| crystal | symmetry | functional | remark | result |
|---|---|---|---|---|
| tetragonal ZrH2 | - | r2SCAN | - | unit cell volume (Z = 2) 54.91 Å³ |
| HfPtTe4 | P2/m | r²SCAN+D3(BJ) | - | cell volume V (Z = 1) 173.3 Å³ |
| CdI2-type SiS2 | P-3m1 | rVV10 | - | cell volume 55.97 Å³; number of atoms in the cell 3 |
| Ba2Ti9Sb9 | Cm | r²SCAN+rVV10 | - | conventional cell volume (40 atoms) 937.2 Å³; volume per atom 23.43 Å³ |
| Bi3SbTe6 | Cm | rVV10 | - | unit cell volume 722.4 Å³; number of atoms in the cell 20 |
| La2ZnSn | Pmm2 | SOGGA | doubtful: it relaxed to a cell whose proportions differ from the given one's by over 8% | cell volume 104.5 Å³; number of formula units Z 1 |
| TiFe2Al5 | I4/mmm | r2SCAN | - | conventional cell volume 225.9 Å³; number of formula units Z 2; volume per atom 14.12 Å³ |
| UN2O4Br4 | P-1 | rVV10 | - | unit cell volume (Z = 1) 242.6 Å³; volume per atom 22.06 Å³ |
| Ruddlesden–Popper Gd2Ti2O5S2 | - | r2SCAN | - | volume of the unit cell 332.0 Å³; number of formula units Z 2; volume per atom 15.09 Å³ |
| SrPd2 | P63/mmc | r2SCAN | - | volume of the unit cell (12 atoms) 243.6 Å³ |
| Nb2Ge | P-62m | r2SCAN | - | volume of the conventional unit cell (9 atoms) 154.0 Å³; volume per atom 17.11 Å³ |
| Pb2Si3O6(TeO3)2 | P213 | r2SCAN | - | unit cell volume (76 atoms) 1079 Å³ |
| AlO | I4/mmm | PBEsol | - | cell volume (Z = 4) 102.8 Å³ |
| Cs2PbPBr | Cmmm | SCAN | - | conventional cell volume (Z = 2) 431.2 Å³ |
| Pb2STe | Pmmn | PET-MAD-S 1.6 (machine-learned potential) | - | conventional cell volume 247.3 Å³; number of formula units Z 2; volume per atom 30.92 Å³ |
| Ba3FeOsO7 | Cm | r²SCAN+U | - | cell volume 423.6 Å³; number of atoms in the cell 24; volume per atom 17.65 Å³ |